Q: What does Stillinger-Weber (force field) give for Zn4CdS3Se2 in Cm?
A: The cell volume V is 440.9 Å³ and the number of formula units Z is 2.

Task: estimate the PET-OMAD-S (machine-learned potential) result for ScRhSi3 in Cmmm.
Answer: cell volume V 323.4 Å³, number of atoms in the cell 20 and volume per atom 16.17 Å³

Task: estimate the DFT-r2SCAN result for rhombohedral Zr₂HfSrN₄ in R3m.
Answer: cell volume V (hexagonal axes, Z = 3) 313.9 Å³

Task: estimate the DFT-r2SCAN result for rhombohedral K₂HfI₆O₁₈ in R-3.
Answer: cell volume V (hexagonal axes, Z = 3) 1298 Å³

Q: What does DFT-r2SCAN give for tetragonal VMg₄O₅ in I4/m (remark: not the ground state)?
A: The cell volume V is 189.5 Å³ and the number of formula units Z is 2.

Task: estimate the r2SCAN+rVV10 result for rhombohedral Sb₄Te₃ in R-3m.
Answer: cell volume V (hexagonal axes) 676.0 Å³, number of atoms in the cell 21 and volume per atom 32.19 Å³

Q: What does DFT (LDA) give for trigonal Ge₂Ga₂S₅ in P-3m1?
A: The cell volume V (Z = 1) is 163.8 Å³.

Task: estimate the DFT-HSE06 result for cubic SnInLaCa in F-43m.
Answer: cell volume V (16 atoms) 475.5 Å³ and volume per atom 29.72 Å³